DFT results

r2SCAN predicts that AlHfB4 (P6/mmm, #191) has an E_form of -0.48 eV per atom. r2SCAN gives Hf4BC2 (Cmcm) an E_form of -0.81 eV per atom. r2SCAN+rVV10 predicts that C11H9Cl2N3O (P-1, #2) has an E_form of -0.09 eV per atom.